According to GGA-PBEsol, La4ZnCdAs8 (I-42m, #121) has a unit cell volume of 666.5 Å³, a number of atoms in the cell of 28 and a volume per atom of 23.80 Å³.
According to r²SCAN, La2SnBi (Cmcm) has a unit cell volume of 557.9 Å³ and a number of atoms in the cell of 16.
According to PET-OMat-S (machine-learned potential), Fe6Ni3Si2Ge (Imm2, #44) has a unit cell volume of 274.1 Å³ and a number of formula units Z of 2.
According to DFT-LDA, Ta2CP (P4/mmm, #123) has a unit cell volume of 52.64 Å³ and a number of atoms in the cell of 4.
According to r2SCAN+rVV10, Ba2In2Bi2P (C2/m, #12) has a unit cell volume (14 atoms) of 457.2 Å³.
At the GGA-PBEsol level, Bi2O2S (Pnnm) shows a unit cell volume (Z = 2) of 173.8 Å³.
According to r2SCAN+rVV10, 1T'-WTe2 (P21/m, #11) has a unit cell volume (12 atoms) of 315.6 Å³.
According to HSE, ZnIn3AsTe4 (P1, #1) has a unit cell volume of 297.4 Å³, a number of atoms in the cell of 9 and a volume per atom of 33.05 Å³.